With DFT-r2SCAN, we obtain for monoclinic CuBeF₅ [C2/c, #15] a spacing between the uppermost valence band and the next one of like spin of 0.01 eV.
With DFT-r2SCAN, we obtain for orthorhombic MgCu₅Ga₇ [Imm2, #44] a ⟨V_Bader⟩(Mg) of 6.6 Å^3, a ⟨V_Bader⟩(Cu) of 13.5 Å^3 and a ⟨V_Bader⟩(Ga) of 16.4 Å^3.
Calculations on tetragonal Pt₉CuIn₂ [P4/mmm, #123] with DFT-r2SCAN yield an elastic shear modulus of 60.3 GPa, a Young modulus of 166 GPa, a lateral contraction ratio ν of 0.38, a density of 18.2 g/cm³, an incompressibility K of 227 GPa and a universal anisotropy index A^U of 0.64.
Calculations on tetragonal La₂TiPt₃Ge₄ [P-4m2, #115] with DFT-HSE06 yield a theoretical VBM–CBM gap of 0.00 eV.
Calculations on monoclinic Na₅HF₄ [C2/m, #12] with DFT-PBEsol yield a conduction-band effective mass of 0.70 m_e.
Calculations on monoclinic KCl₂ [C2/m, #12] with DFT-r2SCAN yield a heat of formation of -1.52 eV/atom.
With PBEsol+SOC, we obtain for hexagonal Fe₆GaGe₂ [P-62m, #189] a density of states within about 0.2 eV of the Fermi energy of 0.902 states/eV per atom, a largest local magnetic moment (spin contribution) of 2.168 μB and a highest atom-resolved orbital moment mL in absolute value of 0.065 μB.
With DFT-r2SCAN, we obtain for a (111)-oriented cubic BaLa₂O₄ surface [Fd-3m, #227] (remark: perhaps lowered by a distortion) a surface energy σ of 0.87 J m⁻².
With DFT-r2SCAN, we obtain for Sc3Au2Al4 [C2/m] a heat of formation of -0.68 eV/atom.
Calculations on tetragonal MgAl₂Te₄ [I-42m, #121] with r2SCAN+rVV10 yield an Al 3p orbital occupancy per atom of 1.8, a Te 5s orbital occupancy per atom of 1.7, a tellurium 5s band centre (filled states only, valence band top at zero) of -10.76 eV, a Te 5p orbital occupancy per atom of 4.6 and a tellurium 5p band centre (filled states only, valence band top at zero) of -2.12 eV.
Calculations on orthorhombic Sr₄GaSi₃ [Pmm2, #25] with DFT-r2SCAN yield a theoretical VBM–CBM gap of 0.00 eV.
Calculations on trigonal LiGeBiS₃ [P3m1, #156] with DFT-r2SCAN yield a reciprocal of the direction-averaged inverse hole effective mass of 1.088 m_e, an isotropic shear modulus μ (Hill approximation) of 15.16 GPa, a VRH-averaged elastic modulus E of 40.81 GPa, a c11 of 94.27 GPa and a c12 of 35.67 GPa.